{"compound": "WRb2Br4Cl2", "space_group": "C2/m", "method": "r2SCAN+U+rVV10", "valence-band hole effective mass at an angle of 16° to c [m0]": 1.6, "mh* (16° from a*) [m0]": 2.9, "hole effective mass along [010] [m0]": 7.3}
{"compound": "tantalum(IV) iodide", "space_group": "C2/m", "method": "r2SCAN+rVV10", "phononic thermal conductivity κph parallel to the crystallographic a axis at room temperature from the BTE at the r2SCAN level [W m-1 K-1]": 0.63, "b-axis lattice thermal conductivity at room temperature from the Boltzmann transport equation with r2SCAN [W m-1 K-1]": 3.39, "κL along c at room temperature (r2SCAN-BTE) [W m-1 K-1]": 0.54, "mean free path above which phonons carry half of the heat at room temperature (Boltzmann transport, r²SCAN) [nm]": 17.3, "average LTC at room temperature excluding isotope scattering, from r2SCAN Boltzmann transport calculations [W m-1 K-1]": 1.52, "four-phonon scattering fraction for heat-carrying modes at room temperature from the Boltzmann transport equation with r2SCAN [%]": 11.3}
{"compound": "FeCO7S", "space_group": "P-1", "method": "r2SCAN+U+rVV10", "mean Fe spin magnetic moment including the spin polarization it induces [μ_B]": 4}
{"compound": "zinc(II) sulfide", "space_group": "P63mc", "system": "P = 2.5 GPa", "method": "OFR2", "calculated minimum direct energy gap [eV]": 2.355, "measured": "ZnS (sphalerite, F-43m) at ambient pressure: band gap 3.6 eV (at Γ)"}
{"compound": "lanthanum nickel germanide (LaNi2Ge)", "space_group": "Pmma", "method": "r2SCAN", "density of electronic states at εF [per eV per atom]": 0.80}
{"compound": "P-4m2 Si3Ge(112) [diamond structure (110)] on F-43m GaSb(110)", "method": "r2SCAN+rVV10 with HSE06 band edges", "ΔEv (Si3Ge relative to GaSb) [eV]": 0.11, "ΔEc (Si3Ge relative to GaSb) [eV]": 0.32}
{"compound": "intermetallic TaNb14Pd", "space_group": "Cmmm", "method": "r2SCAN", "remark": "metallic, and in good metals electrons carry most of the heat", "ratio of bulk to shear moduli (K/G)": 4.43, "longitudinal elastic wave velocity (vl) [km s⁻¹]": 5.02, "transverse elastic wave velocity vt [km s⁻¹]": 2.09, "average speed of sound [km s⁻¹]": 2.36, "Debye temperature [K]": 270, "theoretical minimum κL [W m-1 K-1]": 0.75}
{"compound": "scandium zinc nitride (Sc3ZnN)", "space_group": "P63/m", "method": "MACE-MPA-0 (machine-learned potential)", "minimum optical phonon frequency ω_min at the Γ point (imaginary modes negative) [1/cm]": 53.83}
{"compound": "Sb2Se2Te", "space_group": "R3m", "method": "evGW0@r2SCAN", "calculated largest Eg near the Fermi energy [eV]": 0.552, "calculated ε(lowest unoccupied) − ε(highest occupied) [eV]": 0.552}
{"compound": "scandium cobalt selenide (Sc4CoSe)", "space_group": "Pnma", "method": "r2SCAN", "electric field gradient Vzz at Co [×10²¹ V/m²]": 4.64, "Co quadrupolar asymmetry parameter ηQ": 0.31, "Co quadrupolar coupling constant CQ (absolute value) [MHz]": 47.1, "highest pure quadrupole resonance frequency of cobalt [MHz]": 9.99, "electric field gradient Vzz at Se [×10²¹ V/m²]": -5.52, "Se quadrupolar asymmetry parameter ηQ": 0.62}
{"compound": "intermetallic CaNi2Zn3", "space_group": "P6/mmm", "method": "r2SCAN", "electric field gradient Vzz at Ni [×10²¹ V/m²]": 1.75, "Ni quadrupolar asymmetry parameter ηQ": 0.26, "Ni quadrupolar coupling constant CQ (absolute value) [MHz]": 6.84, "highest pure quadrupole resonance frequency of nickel [MHz]": 3.46}
{"compound": "Sr2ZnS3", "space_group": "Pnma", "system": "Zn vacancy, in the growth that favours it most", "method": "r2SCAN with HSE06 band edges", "defect formation energy at mid-gap [eV]": 0.26}
{"compound": "Zn4P6N12S", "space_group": "I-43m", "method": "GW (G0W0@r2SCAN)", "calculated smallest valence-to-conduction band separation at the same k-point [eV]": 6.45, "quasi-particle pole strength at the valence band top": 0.80, "Z_CBM": 0.83, "calculated Eg (with SOC) [eV]": 6.26, "calculated min. direct gap (incl. SOC) [eV]": 6.44}
{"compound": "SrPbBr4", "space_group": "C2/m", "method": "r2SCAN+rVV10", "atomic volume [Å³ per atom]": 35.8}
{"compound": "potassium palladium fluoride (K2PdF8)", "space_group": "C2/m", "method": "r2SCAN", "ΔHf [eV/atom]": -1.82}
{"compound": "sodium lithium neptunium bromide (NaLiNpBr6)", "space_group": "P-31c", "method": "r2SCAN+U", "net magnetization [μ_B/atom]": 0.33}